DFT results

compound, symmetry, functional, result
KAlSb4, Pnma, Boltzmann equation in r²SCAN, "Wigner coherence term as a fraction of the total lattice thermal conductivity at 300 K (r2SCAN, Boltzmann transport) 5.52 %; ratio of the largest to the smallest principal lattice thermal conductivity at 300 K calculated with r2SCAN 4.43; lattice thermal conductivity along the least conductive direction at 300 K (r2SCAN) 0.66 W/mK; average frequency-normalised phonon broadening at 300 K at the r2SCAN level 1.6 %; directionally averaged lattice thermal conductivity κL at 300 K from the r2SCAN phonon BTE 1.42 W/mK"
Al₃CuSb₂Te₂, P4̄m2, Boltzmann equation in r²SCAN, "Wigner coherence term as a fraction of the total lattice thermal conductivity at 300 K (r2SCAN, Boltzmann transport) 1.16 %; κL anisotropy (max/min) at 300 K from the r²SCAN phonon BTE 1.86; lowest principal lattice thermal conductivity at 300 K from the phonon Boltzmann equation with r2SCAN force constants 8.64 W/mK; ⟨Γ/ω⟩ (phonon BTE, r2SCAN, 300 K) 0.68 %; average κL (r2SCAN, 300 K) 13.6 W/mK"
CdLiRbTe₂, I4̄m2, Boltzmann equation in r²SCAN+rVV10, "Wigner coherence term as a fraction of the total lattice thermal conductivity at 300 K (r2SCAN, Boltzmann transport) 5.00 %; κL anisotropy (max/min) at 300 K from the r²SCAN phonon BTE 1.81; lowest principal lattice thermal conductivity at 300 K from the phonon Boltzmann equation with r2SCAN force constants 0.72 W/mK; ⟨Γ/ω⟩ (phonon BTE, r2SCAN, 300 K) 3.20 %; isotropically averaged lattice contribution to the thermal conductivity at 300 K (vdW-corrected r2SCAN) 1.1 W/mK"
MgO₆P₂, C2/c, Boltzmann equation in r²SCAN, "Wigner coherence term as a fraction of the total lattice thermal conductivity at 300 K (r2SCAN, Boltzmann transport) 5.17 %; lattice thermal conductivity along the least conductive direction at 300 K (r2SCAN) 4.91 W/mK; average frequency-normalised phonon broadening at 300 K at the r2SCAN level 1.3 %; directionally averaged lattice thermal conductivity κL at 300 K from the r2SCAN phonon BTE 7.61 W/mK"